First-principles data

## TiWCo6 (No. 187)
EAM (force field) results
unit cell volume: 99.18 Å³
number of formula units Z: 1

## zinc-blende beryllium sulphide (No. 216)
PET-MAD-S 1.6 (machine-learned potential) results
unit cell volume (8 atoms): 115.4 Å³

## Ga3NAs2 (No. 44)
PET-MAD-S 1.6 (machine-learned potential) results
unit cell volume: 219.9 Å³
number of atoms in the cell: 12

## Si3GeO8 (No. 47)
MS1 results
unit cell volume: 98.71 Å³
number of formula units Z: 1

## PdPtGe2 (No. 26)
PBEsol results
unit cell volume: 128.1 Å³
number of formula units Z: 2
volume per atom: 16.02 Å³

## Ga8Sb7As (No. 216)
PET-MAD-S 1.6+D3(BJ) (machine-learned potential) results
unit cell volume: 1770 Å³
number of formula units Z: 4
volume per atom: 27.65 Å³

## Ga3Al3Sb2PAs3 (Cm)
vdW-DF2 results
unit cell volume (Z = 2): 645.0 Å³

## ScCdNi4 (No. 216)
LDA results
unit cell volume: 301.9 Å³
number of formula units Z: 4

## Pb2SnTiO6 (No. 25)
SevenNet-0 (machine-learned potential) results
unit cell volume (Z = 1): 137.7 Å³
volume per atom: 13.77 Å³

## YPb3 (No. 221)
vdW-DF-cx results
unit cell volume (Z = 1): 113.2 Å³
volume per atom: 28.31 Å³

## CsRbZn2Sb2 (No. 164)
PBEsol results
unit cell volume: 202.1 Å³
number of atoms in the cell: 6

## Cd3Hg3SSe5 (No. 8)
MACE-MPA-0 (machine-learned potential) results
unit cell volume: 719.9 Å³
number of formula units Z: 2